First-principles data

Compound & Space group & System & Theory & Result & experimental value \\
\hline
orthorhombic LaPdGa & No. 62 & (001) surface plane, Ga-terminated, with Pd beneath & r2SCAN & WF 3.8 eV & - \\
orthorhombic VO$_2$ & No. 60 & - & r2SCAN+U & largest atom-resolved magnetic moment 0.88 μB; saturation magnetisation μ_0M_s 0.40 T; unsigned degree of spin polarisation at E$_F$ 100 %; energy of the lowest non-ferromagnetic order relative to the ferromagnetic state 17.5 meV per magnetic atom & - \\
orthorhombic ordered K$_{0.5}$Na$_{0.5}$C & No. 62 & - & r2SCAN & electron–LO-phonon coupling constant α$_e$ 5.26; e⁻ polaron binding energy 221 meV; Fröhlich polaron coupling constant for holes 6.96; effective LO phonon energy ħω_LO 39 meV & - \\
stannite Cu$_2$ZnGeSe$_4$ & No. 121 & at 0.5 GPa & r2SCAN & unit cell dimension a 5.567 Å; cell parameter along the c axis 11.17 Å; mass per unit volume 5.575 g/cm^3; average nearest-neighbor distance 2.400 Å; shortest Cu nearest-neighbour distance 2.387 Å; distance from Cu to its farthest first-shell neighbor 2.387 Å & Cu2ZnGeSe4 (I-42m) at ambient pressure: a = 5.606 Å (reported as stannite, Cu/Zn disorder likely, X-ray diffraction); Cu2ZnGeSe4 (stannite, I-42m) at ambient pressure: density 5.52 g/cm³ (X-ray) \\